Computed values

trigonal GaAl3AsP3 [P3m1, trigonal] was studied in HISS+SOC, where its volume of the unit cell equals 166.6 Å³ and its number of formula units Z equals 1.
Within PBEsol, trigonal In3TePS [P3m1, trigonal] is found to have a unit cell volume (6 atoms) of 140.3 Å³.
Within r2SCAN, tetragonal Co-Ni-Ga compound Co2Ni2Ga [I4/mmm, tetragonal] is found to have a volume of the conventional unit cell (Z = 2) of 113.3 Å³.
Within PBE, tetragonal GeCuPF [P4/mmm, tetragonal] is found to have a cell volume V of 61.01 Å³ and a number of formula units Z of 1.
Cd2Ta2O7 [Fd-3m] was studied in PBEsol, where its unit cell volume (88 atoms) equals 1123 Å³ and its volume per atom equals 12.76 Å³.
Within PBE, AgCuAu2Sn2 [Cmcm] is found to have a cell volume (Z = 4) of 478.1 Å³.
orthorhombic Mn3Al2Ge (manganese aluminum germanide) [Cmmm, orthorhombic] was studied in rVV10, where its volume of the unit cell (12 atoms) equals 158.5 Å³ and its volume per atom equals 13.21 Å³.
rhombohedral LaScBiAlO6 [R3, rhombohedral] was studied in PBE, where its unit-cell volume (hexagonal axes) equals 401.7 Å³ and its number of formula units Z equals 3.
orthorhombic CoNiSi2 (cobalt nickel silicide) [Pmc2_1, orthorhombic] was studied in PBEsol, where its unit cell volume equals 92.73 Å³, its number of formula units Z equals 2 and its volume per atom equals 11.59 Å³.
trigonal In2GaAs3 (indium gallium arsenide) [P-3m1, trigonal] was studied in PET-OMAD-S (machine-learned potential), where its unit-cell volume equals 127.4 Å³ and its number of formula units Z equals 1.
monoclinic InAlTe2 (indium aluminum telluride) [C2/m, monoclinic] was studied in r2SCAN, where its volume of the unit cell equals 229.9 Å³ and its number of atoms in the cell equals 8.
Within r2SCAN+U, triclinic Ba3Ni6V2O8(AsO4)4 [P1, triclinic] is found to have a unit cell volume (Z = 1) of 500.8 Å³ and a volume per atom of 12.84 Å³.
rhombohedral ScAlN2 (scandium aluminum nitride) [R-3m, rhombohedral] was studied in PBE, where its unit cell volume (hexagonal axes) equals 120.5 Å³ and its number of formula units Z equals 3.
monoclinic La2Cu(SeO3)4 [P2_1/c, monoclinic] was studied in r2SCAN, where its conventional cell volume equals 599.3 Å³ and its number of atoms in the cell equals 38.
Within PBEsol, tetragonal Y4HfC5 (yttrium hafnium carbide) [I4/m, tetragonal] is found to have a volume of the conventional unit cell (Z = 2) of 300.2 Å³ and a volume per atom of 15.01 Å³.
BeAl2S4 [Fd-3m] was studied in r2SCAN+rVV10, where its unit cell volume equals 914.5 Å³ and its number of atoms in the cell equals 56.
Within r2SCAN, monoclinic Fe-Ni-Rh compound FeNi6Rh2 [C2/m, monoclinic] is found to have a unit-cell volume of 208.3 Å³ and a number of formula units Z of 2.
monoclinic ZrGeSiO6 [P2, monoclinic] was studied in PBEsol, where its unit cell volume equals 165.7 Å³, its number of atoms in the cell equals 9 and its volume per atom equals 18.41 Å³.
trigonal AlTlNP [P3m1, trigonal] was studied in rev-vdW-DF2, where its volume of the conventional unit cell (4 atoms) equals 70.86 Å³.
tetragonal VFe4S4 (vanadium iron sulfide) [I4/m, tetragonal] was studied in MACE-MPA-0 (machine-learned potential), where its volume of the conventional unit cell (Z = 2) equals 244.7 Å³ and its volume per atom equals 13.60 Å³.
Within HSE06, tetragonal AgCu2AsS4 [I-4, tetragonal] is found to have a cell volume V of 318.4 Å³ and a number of atoms in the cell of 16.
monoclinic Ta3PdSi4 (tantalum palladium silicide) [Pm, monoclinic] was studied in MACE-MPA-0 (machine-learned potential) (remark: doubtful: it relaxed to a cell whose proportions differ from the given one's by over 8%), where its volume of the conventional unit cell equals 120.9 Å³ and its number of atoms in the cell equals 8.
rhombohedral Ta-Ir-Cu-Ni compound TaIrCuNi3 [R3m, rhombohedral] was studied in SevenNet-l3i5 (machine-learned potential), where its cell volume (hexagonal axes) equals 222.5 Å³, its number of formula units Z equals 3 and its volume per atom equals 12.36 Å³.
Within EAM (force field), hexagonal Co-Ni compound Co3Ni [P6_3/mmc, hexagonal] is found to have a unit cell volume of 91.11 Å³ and a number of atoms in the cell of 8.
Within r2SCAN, trigonal YCr2O6 (yttrium chromium oxide) [P-31m, trigonal] is found to have a volume of the conventional unit cell (Z = 1) of 101.2 Å³.
Within PBEsol, tetragonal Ba-Sr-In compound Ba2SrIn [P4/mmm, tetragonal] is found to have a unit cell volume of 185.2 Å³, a number of formula units Z of 1 and a volume per atom of 46.31 Å³.
Within PBE, rhombohedral HfZrN (hafnium zirconium nitride) [R3m, rhombohedral] is found to have a conventional cell volume (hexagonal axes, 9 atoms) of 144.4 Å³.
WAl3B8 [Fmmm] was studied in r2SCAN, where its volume of the unit cell equals 408.0 Å³, its number of formula units Z equals 4 and its volume per atom equals 8.500 Å³.
Within PBE, tetragonal ScInN2 (scandium indium nitride) [P4/mmm, tetragonal] is found to have a conventional cell volume (4 atoms) of 49.23 Å³.
rhombohedral V-Mn-Co-Ga compound VMnCo4Ga2 [R-3m, rhombohedral] was studied in r2SCAN, where its unit-cell volume (hexagonal axes) equals 562.6 Å³ and its number of atoms in the cell equals 48.
orthorhombic Na3TaSe3Te [Cmc2_1, orthorhombic] was studied in r2SCAN, where its cell volume V equals 888.6 Å³ and its number of formula units Z equals 4.
Within TM, BaCaAuP [F-43m] is found to have a cell volume V of 417.3 Å³ and a number of atoms in the cell of 16.